formula, symmetry, theory, energy above hull (E_hull) [meV atom⁻¹], crystal density [g/cm^3]
NaPuCl4, P4/mmm, r2SCAN+U, 26, 4.43